Calculated properties

LDA run on Heusler Co₂FeGa finished: magnetic moment = 4.86 μB per formula unit
r2SCAN+U run on MnInTaO₆ (P4₂nm) finished: net moment per formula unit = 0.00 μB